DFT results

Formula	Symmetry	Case	Functional	Remark	Result
C49 ZrSi2 (021)/orthorhombic RuSb2 (010)	-	-	r2SCAN+rVV10	-	shortest interatomic distance across the interface 2.35 Å; interfacial dipole energy 0.22 eV
MgMnCoPt	F-43m	-	PBEsol	-	D(E) averaged from about 0.2 eV below to about 0.2 eV above E_F 0.530 states/eV per atom; average Fermi velocity 2.135 10⁵ m/s; spin polarization around the Fermi energy 32.24 %; shear modulus (VRH average) 69.65 GPa; E_VRH 182.3 GPa; elastic constant C11 207.2 GPa
Cu3AsSe3S	R3m, No. 160	-	PBEsol	-	volume per atom 20.2 Å³/atom
ZnGaAsS	R3m, No. 160	vacancy on the Ga sublattice, in the growth that favours it most	r2SCAN with HSE06 band edges	further charges may be stable	defect formation energy ΔH_D,q (q = +1, E_F = E_V) 2.24 eV; defect formation energy ΔH_D,q (q = 0, E_F = E_V) 3.19 eV; defect formation energy ΔH_D,q (q = -1, E_F = E_V) 3.32 eV; defect formation energy ΔH_D,q (q = -2, E_F = E_V) 4.11 eV; defect formation energy ΔH_D,q (q = -3, E_F = E_V) 5.48 eV
Y3Ru2In	P4/mmm	-	r2SCAN	-	nearest-neighbour Y–Ru distance 2.91 Å; nearest-neighbour Y–In distance 3.28 Å
CoCrF7	I4/m, No. 87	-	r2SCAN+U+rVV10	-	volume per atom 11.9 Å³/atom
C16H17NO6	P-1, No. 2	-	r2SCAN+rVV10	-	heat of formation -0.23 eV/atom
KNa2PO3S	Cm	-	r2SCAN	-	hole effective mass at 8° from the a* axis 1.9 mₑ; b-axis hole mass m_h,b 27 mₑ
LaGaSe2	Pm	-	r2SCAN+rVV10	-	elastic stiffness C44 42.9 GPa; elastic stiffness C55 36.7 GPa; elastic stiffness C66 54.0 GPa; elastic stiffness C15 -5.1 GPa; elastic stiffness C25 -1.8 GPa; elastic stiffness C35 -6.5 GPa
LiAgBi2S4	P2/m, No. 10	-	HSE06	-	calculated smallest direct gap 1.94 eV; calculated fundamental gap including spin–orbit effects 0.68 eV; calculated minimum direct band gap with spin-orbit coupling 1.41 eV
ordered Ga0.8Al0.2As0.6Sb0.4	Imm2, No. 44	-0.75% biaxial strain in the (100) plane	SevenNet-0+D3(BJ) (machine-learned potential)	-	energy relative to the unstrained structure 0.857 meV atom⁻¹; average in-plane stress (tensile positive) -0.731 GPa
Bi2Cu2ScO4S2	I4/mmm	-	r2SCAN+rVV10	-	absorption cross section per unit volume of a small sphere in water from 400 to 700 nm 4.1 μm²/μm³; absorption cross section per unit volume of a small sphere in water from 700 to 1350 nm 2.9 μm²/μm³
Gd3ONSe2	C2/m	N and O on each other's sites, charge: 0	r2SCAN	-	formation energy of a close antisite pair 0.32 eV
Mg2CoSn	P63/mmc	+0.5% biaxial strain in the (0001) plane	PET-OMat-S (machine-learned potential)	-	energy relative to the unstrained structure 0.514 meV atom⁻¹; average in-plane stress (tensile positive) 0.888 GPa
MgNiGa4	Cmcm, No. 63	-	r2SCAN	-	free-carrier plasma energy without interband screening 6.05 eV; smallest principal value of unscreened ħω_p 4.88 eV; energy of the lowest plasmon mode 14.49 eV; plasmonic quality factor −ε_1/ε_2 at 633 nm 0.32; percentage of solar radiation absorbed by an opaque slab 28 %; visible light transmission (VLT) through a 10 nm film 12 %
ordered TiGa0.5Al2.5	Pbam, No. 55	-	r2SCAN	metallic, and in good metals electrons carry most of the heat	bulk-to-shear modulus ratio 1.56; longitudinal sound velocity v_L 7.28 km/s; transverse wave speed c_T 4.28 km/s; Debye-averaged speed of sound 4.75 km/s; Debye temperature 568 K; lower limit of lattice thermal conductivity 1.4 W m⁻¹ K⁻¹
Tl3MnBr5	I4/mcm, No. 140	-	r2SCAN+U+rVV10	-	calculated smallest direct gap 3.13 eV; calculated fundamental gap including spin–orbit effects 2.79 eV
Zr3PtNiAgAl3	P-6	-	r2SCAN	-	unit-cell edge length a 6.770 Å; c 3.951 Å; theoretical density 7.584 g/cm³; mean nearest-neighbour distance 2.621 Å
cubic CaO (100)/cubic In2O3 (100)	-	-	r2SCAN+rVV10	-	shortest interatomic distance across the interface 2.01 Å
ScZrS	P4/nmm, No. 129	-	HSE06	-	largest magnitude of the magnetisation integrated over one Zr-centred atomic sphere 0.27 Bohr magnetons
melilite-type Na2ZnV2O7	-	-	HSE06	-	calculated bandgap 4.89 eV
La5FePb3	P63/mcm, No. 193	-	r2SCAN	-	saturation magnetic polarisation J_s 0.041 T; spin polarization P at the Fermi energy -76 %
ordered Fe3Ge0.5Si0.5	P4/mmm, No. 123	-	r2SCAN	-	highest lattice vibrational frequency 353 cm^-1; DOS-weighted average phonon frequency ω_av 217 cm^-1; first-moment Debye temperature 417 K; maximum phonon gap 0 cm^-1; vibrational zero-point energy 40.4 meV atom⁻¹; specific heat at constant volume at 298 K 0.415 J g⁻¹ K⁻¹
BaPt2S4	P21/m	holes	HSE06 with spin–orbit coupling	-	thermoelectric power at 600 K and a carrier density of 1e+18 cm⁻³ 731 μV K⁻¹; thermoelectric power at 600 K and a carrier density of 1e+19 cm⁻³ 532 μV K⁻¹; thermoelectric power at 600 K and a carrier density of 1e+20 cm⁻³ 334 μV K⁻¹; thermoelectric power at 600 K and a carrier density of 1e+21 cm⁻³ 139 μV K⁻¹
SbS2	C2/m	+3% biaxial strain in the (001) plane	GLLB-SC	-	m_h* (harmonic average over directions) 0.446 mₑ
BaAlAs2O8	P-3m1	on the lattice of BaAlP2O8	MACE-MPA-0 (machine-learned potential)	-	lowest optical phonon frequency at Γ (imaginary shown as negative) -188.2 cm^-1
TlVO2(SO4)·3H2O	P21	holes	HSE06 with spin–orbit coupling	The holes are so heavy that they may hop rather than move in bands, which the calculation assumes	thermoelectric power at 900 K and a carrier density of 1e+18 cm⁻³ 806 μV K⁻¹; thermoelectric power at 900 K and a carrier density of 1e+19 cm⁻³ 608 μV K⁻¹; thermoelectric power at 900 K and a carrier density of 1e+20 cm⁻³ 409 μV K⁻¹; thermoelectric power at 900 K and a carrier density of 1e+21 cm⁻³ 204 μV K⁻¹
RbHgIF2	P21/m, No. 11	-	r2SCAN+rVV10	-	effective electron mass at 7° to the a direction 0.35 mₑ; m_e*[010] 0.73 mₑ; electron effective mass in a direction tilted 7 degrees from the perpendicular to the ab plane 1.1 mₑ
α-quartz silica	-	N–C complex (N_O–C_O)	HSE06	C_O–N_O(+3) may not be converged; the host may rearrange around C_O–N_O(+3)	binding energy of the complex for (C_O–N_O)^••• formed from C_O^•• + N_O^• (positive = bound) 3.10 eV
NaCdBi	Pnma, No. 62	-	r2SCAN+rVV10	-	theoretical density 6.78 g/cm³; energy above the convex hull of competing phases 14 meV atom⁻¹; E_coh per atom 1.99 eV/atom; Fermi-level density of states 0.03 per eV per atom
Pd6CuSb	C2/m, No. 12	-	r2SCAN	-	plasma frequency ω_p 4.64 eV; r.m.s. Fermi speed 5.72 ×10⁵ m/s; λ × ρ_0 13.6 ×10⁻¹⁶ Ω m²; minimum plasma energy ħω_p 4.10 eV; maximum plasma frequency 5.28 eV; product of resistivity and electron mean free path along the most favourable axis 10.7 ×10⁻¹⁶ Ω m²
Na2CrSb2S6	C2/m, No. 12	-	r2SCAN	-	density of states at the Fermi level 0.30 per eV per atom